Computed values

| Formula | Space group | Functional | Result |
|---|---|---|---|
| Cl4FeNa2 | Pbam | r²SCAN+U | minimum Fe–Cl interatomic distance 2.43 angstrom; minimum Na–Cl interatomic distance 2.79 angstrom |
| BaGa2GeMn | P4/mmm | r2SCAN meta-GGA | minimum Mn–Ge interatomic distance 2.38 angstrom; minimum Mn–Ga interatomic distance 2.41 angstrom; minimum Ba–Ga interatomic distance 3.39 angstrom |
| Al2Ca4Mn2O11 | Fmmm | r²SCAN+U | minimum Al–O interatomic distance 1.75 angstrom; minimum Mn–O interatomic distance 1.77 angstrom; minimum Ca–O interatomic distance 2.25 angstrom |
| K3NdP2S8 | P21/c | r²SCAN+rVV10 | minimum P–S interatomic distance 2.00 angstrom; minimum Nd–S interatomic distance 2.86 angstrom; minimum K–S interatomic distance 3.12 angstrom |